Calculations on V_K× in KCsS in No. 129 (24-atom cell, from the pure elements) with MACE-MPA-0 (machine-learned potential) yield an E_f of 1.37 eV.
Calculations on V_Pb× in TiZrPb₂O₆ in No. 99 (Pb-rich) with r2SCAN meta-GGA yield an E_f of 4.48 eV.
With r2SCAN meta-GGA, we obtain for W_Te× (site 3 of 4) in WNb₂Se₂Te₄ in No. 156 (36-atom cell, from the pure elements) (remark: doubtful: it includes the strain energy of another functional's geometry) an E_f of 3.37 eV.
Calculations on V_Cu× in AlCuTi in No. 107 (27-atom cell, from the pure elements) with DFT (PBEsol) yield an E_f of 1.22 eV.
With rev-vdW-DF2, we obtain for V_Ta× in InTa₃ in No. 223 (32-atom cell, Ta-rich) (remark: doubtful: it includes the strain energy of another functional's geometry) an E_f of 1.83 eV.
With rev-vdW-DF2, we obtain for Hᵢ× in Cu₃Ag₂Pd₄ in No. 12 (36-atom cell, from the pure elements) (remark: doubtful: it includes the strain energy of another functional's geometry) an E_f of -0.05 eV.
Calculations on V_Zn× in ZnCu₂SiTe₂Se₂ in No. 5 (Zn-rich) with r2SCAN+rVV10 yield an E_f of 1.20 eV.
With optB88-vdW, we obtain for a neutral Sn-on-Te antisite (site 1 of 4) in Pb2SnSeTe2 in P1 (24-atom cell, from the pure elements) (remark: doubtful: it includes the strain energy of another functional's geometry) an E_f of 1.53 eV.